Calculated properties

DFT-r2SCAN predicts that ZnPtSc2 (Fm-3m) has a ρ_ph(300 K) along the best-conducting direction (r2SCAN) of 29.43 μΩ·cm, a resistivity anisotropy ρ_max/ρ_min (r2SCAN) of 1, a phonon-limited resistivity at 77 K from the Ziman formula (r2SCAN) of 6.07 μΩ·cm, a temperature coefficient of the phonon-limited resistivity at room temperature in r2SCAN of 0.35 % per K, a Drude mean free time of electrons at room temperature from the r2SCAN functional of 8.1 fs and a Drude plasma frequency calculated with r2SCAN of 4.52 eV. DFT-r2SCAN gives ZrSnTe (P4/nmm) a ρ_ph(300 K) along the best-conducting direction (r2SCAN) of 26.59 μΩ·cm, a resistivity anisotropy ρ_max/ρ_min (r2SCAN) of 8.45, a phonon-limited resistivity at 77 K from the Ziman formula (r2SCAN) of 6.14 μΩ·cm, a temperature coefficient of the phonon-limited resistivity at room temperature in r2SCAN of 0.36 % per K, a Drude mean free time of electrons at room temperature from the r2SCAN functional of 27.9 fs and a Drude plasma frequency calculated with r2SCAN of 2.16 eV. DFT-r2SCAN predicts that Co2KP2 (I4/mmm) has a ρ_ph(300 K) along the best-conducting direction (r2SCAN) of 12.13 μΩ·cm, a resistivity anisotropy ρ_max/ρ_min (r2SCAN) of 18.52, a phonon-limited electrical resistivity at 77 K from the Ziman formula of 1.79 μΩ·cm, a temperature coefficient of the phonon-limited resistivity at room temperature in r2SCAN of 0.40 % per K, a Drude mean free time of electrons at room temperature from the r2SCAN functional of 25.0 fs and a Drude plasma frequency calculated with r2SCAN of 3.32 eV. DFT-r2SCAN predicts that CuTi2 (I4/mmm) has a ρ_ph(300 K) along the best-conducting direction (r2SCAN) of 25.90 μΩ·cm, a resistivity anisotropy ρ_max/ρ_min (r2SCAN) of 1.13, a phonon-limited resistivity at 77 K from the Ziman formula (r2SCAN) of 4.21 μΩ·cm, a temperature coefficient of the phonon-limited resistivity at room temperature in r2SCAN of 0.366 % per K, a Drude mean free time of electrons at room temperature from the r2SCAN functional of 14.4 fs and a Drude plasma frequency calculated with r2SCAN of 3.55 eV. DFT-r2SCAN predicts that HgMgLi2 (Fm-3m) has a ρ_ph(300 K) along the best-conducting direction (r2SCAN) of 10.42 μΩ·cm, a resistivity anisotropy ρ_max/ρ_min (r2SCAN) of 1, a phonon-limited electrical resistivity at 77 K from the Ziman formula of 1.92 μΩ·cm, a temperature coefficient of the phonon-limited resistivity at room temperature in r2SCAN of 0.36 % per K, a Drude mean free time of electrons at room temperature from the r2SCAN functional of 8.5 fs and a Drude plasma frequency calculated with r2SCAN of 7.41 eV. DFT-r2SCAN predicts that Rh2ZrMg (Fm-3m) has a ρ_ph(300 K) along the best-conducting direction (r2SCAN) of 10.25 μΩ·cm, a resistivity anisotropy ρ_max/ρ_min (r2SCAN) of 1, a phonon-limited resistivity at 77 K from the Ziman formula (r2SCAN) of 1.59 μΩ·cm, a temperature coefficient of the phonon-limited resistivity at room temperature in r2SCAN of 0.364 % per K, a Drude mean free time of electrons at room temperature from the r2SCAN functional of 38.8 fs and a Drude plasma frequency calculated with r2SCAN of 3.51 eV. DFT-r2SCAN gives CdAg2Mg (Fm-3m) a ρ_ph(300 K) along the best-conducting direction (r2SCAN) of 4.48 μΩ·cm. DFT-r2SCAN predicts that Sc3InO (Pm-3m) has a ρ_ph(300 K) along the best-conducting direction (r2SCAN) of 33.18 μΩ·cm, a resistivity anisotropy ρ_max/ρ_min (r2SCAN) of 1, a phonon-limited electrical resistivity at 77 K from the Ziman formula of 3.17 μΩ·cm, a temperature coefficient of the phonon-limited resistivity at room temperature in r2SCAN of 0.40 % per K, a Drude mean free time of electrons at room temperature from the r2SCAN functional of 12.4 fs and a Drude plasma frequency calculated with r2SCAN of 3.44 eV.